Simulation summary

DFT-LDA predicts that a (001) slab of Fe4Zn3 (about 10 Å thick ({100} on the underlying cubic axes), with Hg for the outermost Zn) has a calculated VBM–CBM gap of 0.00 eV.

r2SCAN meta-GGA gives TiNbWN3 in Cm a calculated VBM–CBM gap of 0.00 eV.

r2SCAN meta-GGA predicts that Rb2S2 in P-62m has a calculated VBM–CBM gap of 1.88 eV.

r2SCAN meta-GGA predicts that Mn3FeNi12 in No. 123 has a calculated VBM–CBM gap of 0.00 eV.